Q: What does hybrid DFT (HSE06) give for HoTaO4 (C2/c) (remark: 4f moments left out)?
A: The net magnetic moment is 0.00 μB per formula unit.

Task: estimate the vdW-DF-cx+SOC result for TaFe2Rh (I4/mmm) (remark: another spin order may be lower).
Answer: total spin moment 4.17 μB per formula unit

Q: What does DFT (r2SCAN) give for Li4Ag2F11 (Cm)?
A: The magnetic moment per formula unit is 0.00 μB.

Q: What does DFT-PBEsol give for PbIrF6 (R-3) (remark: another spin order may be lower)?
A: The net moment per formula unit is 1.00 μB.

Task: estimate the r²SCAN+rVV10 result for Rb2Cu2ZrTe4 (C222).
Answer: net magnetic moment 0.00 μB per formula unit

Task: estimate the DFT (r2SCAN) result for PbVO2H (P4/mmm).
Answer: net moment 0.00 μB/formula unit

Task: estimate the PBEsol+SOC result for Eu2PBr (R-3m).
Answer: net magnetisation 13.77 μB per formula unit

Task: estimate the r²SCAN+rVV10+SOC result for MnPtSe2S2 (P2/m) (remark: not the ground state).
Answer: net magnetic moment 3.00 μB per formula unit

Q: What does DFT (r2SCAN) give for Y2ScAg2 (P4/mbm)?
A: The net magnetic moment is 1.78 μB per formula unit.

Task: estimate the r²SCAN+U result for Na3TlFe2O6 (C2/m).
Answer: net magnetisation 0.00 μB per formula unit

Q: What does r²SCAN+rVV10 give for Lu3Au3Sb4 (I-43d)?
A: The magnetic moment is 0.00 μB/formula unit.

Q: What does r²SCAN+SOC give for TiN (P-6m2) (remark: another spin order may be lower)?
A: The net magnetic moment is 0.73 μB per formula unit.

Q: What does r²SCAN+rVV10 give for MgH2Se2O8 (P21/c)?
A: The net moment per formula unit is 0.00 μB.

Task: estimate the revPBE result for FePtNi2 (Cmmm) (remark: another spin order may be lower).
Answer: magnetic moment 4.52 μB per formula unit

Q: What does vdW-DF give for rutile VO2 (P42/mnm)?
A: The total magnetic moment per formula unit is 1.00 Bohr magnetons.

Q: What does DFT (r2SCAN) give for LiSrAsO4 (P63)?
A: The magnetic moment per formula unit is 0.00 μB.

Task: estimate the hybrid DFT (HSE06) result for HgMn4S2Te3 (R3m) (remark: not the ground state).
Answer: magnetic moment per formula unit 20.0 μB

Q: What does DFT (r2SCAN) give for EuGd2BeO5 (P21/c) (remark: the magnetic order is undecided)?
A: The magnetic moment per formula unit is 7.00 μB.

Task: estimate the DFT (r2SCAN) result for Co3Al (I4/mmm) (remark: another spin order may be lower).
Answer: total spin moment per formula unit 4.90 μB

Q: What does r²SCAN+rVV10 give for Pa2SnO6 (P-31m)?
A: The total spin moment per formula unit is 0.00 μB.

Q: What does DFT (r2SCAN) give for Li5Zn4Ta7O24 (R3)?
A: The magnetic moment is 0.00 μB per formula unit.

Task: estimate the HSE06+D3 result for Bi2OSe2 (P4/nmm).
Answer: total spin moment 0.00 μB per formula unit

Q: What does r²SCAN+U+rVV10 give for Fe3(OH)9·H2O (P21)?
A: The total magnetic moment per formula unit is 0.00 Bohr magnetons.

Q: What does DFT (r2SCAN) give for Sc2MgN (Cmcm)?
A: The net moment is 0.5 μB/formula unit.